[HSE06] ZrTiIr2Bi2 (space group Pm, no. 6): theoretical electronic band gap = 1.10 eV